Simulation summary

Pt$_{12}$CoNi$_2$ (#87) | SevenNet-0 (machine-learned potential) | volume of the unit cell (30 atoms) 446.6 Å³
Sc$_3$Cu (#62) | PBEsol | unit cell volume (Z = 4) 322.1 Å³ | volume per atom 20.13 Å³
CaMgAsBr (#25) | PBE | volume of the unit cell (Z = 1) 134.1 Å³
InAl2B2As5 (R3m) | PBE0-1/3 | unit cell volume (hexagonal axes, Z = 3) 597.5 Å³ | volume per atom 19.92 Å³
N-Nb$_2$O$_5$ (#12) | r2SCAN | cell volume 1584 Å³ | number of formula units Z 16 | volume per atom 14.14 Å³
CaRhO3 (Cmcm) | r2SCAN | unit cell volume (20 atoms) 221.6 Å³
KRb3BeP2 (R3m) | r2SCAN | unit cell volume (hexagonal axes) 740.1 Å³ | number of formula units Z 3
TcSi (#198) | PBEsol | unit cell volume 105.7 Å³ | number of atoms in the cell 8
Pb$_2$Sn$_3$C$_5$ (#5) | MACE-MPA-0 (machine-learned potential) | unit-cell volume 341.8 Å³ | number of atoms in the cell 20
Ca$_3$YLu$_2$Co$_6$ (#65) | r2SCAN+rVV10 | volume of the unit cell (Z = 2) 427.4 Å³
TaV2W2Mo (Amm2) | r2SCAN+SOC | unit-cell volume (12 atoms) 183.6 Å³ | volume per atom 15.30 Å³
NaLiTa$_2$O$_6$ (#65) | r2SCAN | cell volume (20 atoms) 232.6 Å³
Ta6WSi (Pm-3) | BEEF-vdW | volume of the conventional unit cell 139.8 Å³ | number of formula units Z 1 | volume per atom 17.48 Å³
FeCo$_3$Se$_8$ (#148) | PET-OMat-S (machine-learned potential) | unit cell volume (hexagonal axes, Z = 3) 595.8 Å³
In3Ga2AlP2As4 (P1) | HSE06 | conventional cell volume 295.4 Å³ | number of formula units Z 1 | volume per atom 24.61 Å³
In$_6$S$_7$ (#11) | r2SCAN | conventional cell volume 609.2 Å³ | number of formula units Z 2